Calculated properties

- potassium silver fluoride (KAg3F6) (Cmmm, no. 65): SOGGA unit-cell volume (20 atoms) 324.8 Å³
- CdZn4S4Se (Cm, no. 8): Stillinger-Weber (force field) unit cell volume 427.7 Å³, number of formula units Z 2
- rubidium magnesium phosphide (Rb4MgP2) (R-3m, no. 166): HSE06 cell volume V (hexagonal axes, 21 atoms) 866.4 Å³
- Ti12NiAl6Si17 (Amm2): PBEsol unit cell volume (72 atoms) 1025 Å³
- Zn4TeSe3 (Pm-3m, no. 221): PBEsol unit-cell volume (8 atoms) 156.0 Å³, volume per atom 19.50 Å³
- hcp dysprosium (P6_3/mmc, no. 194): rVV10 volume of the unit cell 63.64 Å³, number of atoms in the cell 2
- SrCrO4 (strontium chromate) (I4_1/amd, no. 141): r2SCAN unit-cell volume (Z = 4) 373.8 Å³
- zinc tungsten nitride (Zn3WN4) (Pmn2_1, no. 31): r2SCAN conventional cell volume (Z = 2) 194.9 Å³
- scandium platinum sulfide (ScPt5S) (P4/mmm, no. 123): vdW-DF3-opt2 unit cell volume 111.4 Å³, number of formula units Z 1
- Ge3Se2Te (C2/c, no. 15): PET-MAD-S 1.6 (machine-learned potential) unit-cell volume (24 atoms) 575.7 Å³
- CaAcIn2 (Fm-3m): r2SCAN cell volume V (16 atoms) 510.6 Å³, volume per atom 31.91 Å³
- Cu2SnSeTe2 (Cmc2_1, no. 36): PET-OMAD-S (machine-learned potential) cell volume 632.0 Å³, number of formula units Z 4
- potassium yttrium sulfide (KYS2) (P-3m1, no. 164): SCAN volume of the unit cell (4 atoms) 104.2 Å³, volume per atom 26.05 Å³
- HfSi2N4 (R3m, no. 160): PBEsol unit cell volume (hexagonal axes, Z = 6) 425.1 Å³
- TiNbCN (R3m): SCAN cell volume V (hexagonal axes, Z = 3) 124.8 Å³
- TmAu2 intermetallic (I4/mmm, no. 139): RPBE unit cell volume 127.1 Å³, number of atoms in the cell 6, volume per atom 21.18 Å³
- YTiSiH (P4/nmm, no. 129): r2SCAN volume of the unit cell 126.5 Å³, number of formula units Z 2
- Pd4GeSi (Pmn2_1, no. 31): SevenNet-0 (machine-learned potential) volume of the unit cell 180.6 Å³, number of formula units Z 2, volume per atom 15.05 Å³
- CdZn3S2Te2 (Cmm2): PBE volume of the unit cell 421.6 Å³, number of atoms in the cell 16
- potassium magnesium iron fluoride (K2MgFeF6) (C2/m, no. 12): r²SCAN+rVV10 unit-cell volume (20 atoms) 263.3 Å³
- CaAgZnSn2 (I-4m2): r2SCAN conventional cell volume (10 atoms) 240.3 Å³
- PN2H (phospham) (P2_12_12_1, no. 19): PBEsol unit-cell volume 154.2 Å³, number of formula units Z 4
- CrHfCN (R3m, no. 160): PET-OMat-S (machine-learned potential) (remark: not the ground state) unit cell volume (hexagonal axes) 127.5 Å³, number of atoms in the cell 12
- MnCoPt2Ni2 intermetallic (P2/m, no. 10): r2SCAN unit-cell volume (Z = 1) 77.55 Å³
- Zr2ScFe3Pt6 (C2/m): PBEsol volume of the unit cell (Z = 2) 360.5 Å³, volume per atom 15.02 Å³
- Hf2RuRh (P4/mmm): PBEsol unit cell volume 66.99 Å³, number of formula units Z 1
- KAlW2O8 (potassium aluminum tungstate) (P-3m1, no. 164): r2SCAN unit cell volume (Z = 1) 188.2 Å³
- Cd6S3Se2Te (P-4m2, no. 115): Stillinger-Weber (force field) unit cell volume (Z = 1) 325.9 Å³
- InAl2SeS2 (C2/m, no. 12): HSE06+D3(BJ) conventional cell volume 562.3 Å³, number of atoms in the cell 24
- RbBr2F (Cmcm): r²SCAN+rVV10 unit cell volume (16 atoms) 456.5 Å³
- Hf2VMoGa2 intermetallic (P-4m2, no. 115): PET-OMat-S (machine-learned potential) unit cell volume (6 atoms) 103.2 Å³
- lanthanum platinum zinc germanide (La3Pt2Zn2Ge4) (Immm, no. 71): r2SCAN unit-cell volume (Z = 2) 471.7 Å³